{"formula": "La8SnSb3Te4", "sg": "R-3m", "xc": "r2SCAN+rVV10", "unscreened Drude plasma energy [eV]": 3.50, "lowest plasmon frequency [eV]": 1.00, "extent of the optically clear region above the plasmon energy [eV]": 0.06, "solar absorptance of an opaque sample [%]": 65, "visible light transmission (VLT) through a 10 nm film [%]": 45, "spectral width of the hyperbolic regime [eV]": 0.00}
{"formula": "La3ScMg2", "sg": "P4/mmm", "xc": "r2SCAN meta-GGA", "unscreened Drude plasma energy [eV]": 2.95, "smallest principal value of unscreened ħω_p [eV]": 2.41, "lowest plasmon frequency [eV]": 10.54, "plasmonic quality factor −ε_1/ε_2 at 633 nm": 0.29, "solar absorptance of an opaque sample [%]": 39, "visible light transmission (VLT) through a 10 nm film [%]": 27}